Calculated properties

Compound; Symmetry; Method; Remark; E_form [eV per atom]; experiment
MgNiCm2O6; #148; r²SCAN+U; -; -2.69; -
Hf3S3Se2Te; #156; MS0; doubtful: it includes the strain energy of another functional's geometry; -1.41; -
barium nickel gallium silicide Ba2Ni4Ga3Si; #115; DFT-r2SCAN; -; -0.32; -
YLaCS; #160; DFT-HSE06; -; -1.32; -
intermetallic Co2NiPt7Cu6; #1; DFT-PBEsol; -; -0.03; -
CdI2-type MnI2; -; r²SCAN+U+rVV10; -; -0.85; formation enthalpy = -59 kcal/mol (298 K)
Mg3(BO3)2; Pnnm; B3LYP; -; -2.94; -
potassium tin oxide K2SnO3; #62; r²SCAN+rVV10; -; -1.83; -
VMoPt4; P4/mmm; DFT-r2SCAN; -; -0.47; -
intermetallic Ti6Co7; #166; DFT-r2SCAN; -; -0.23; -
U2NBiSe2; #115; SevenNet-0 (machine-learned potential); -; -0.46; -
intermetallic Co4CuIn3; #123; OFR2; doubtful: it includes the strain energy of another functional's geometry; 0.19; -
Sb4SiS8; #216; r²SCAN+rVV10; -; -0.36; -
Pd2SrSiAs; #107; rev-vdW-DF2; -; -0.73; -
strontium tin fluoride SrSnF4; #129; r²SCAN+rVV10; -; -3.36; -
intermetallic Sr3Pd2Sn4; #12; DFT-r2SCAN; -; -0.73; -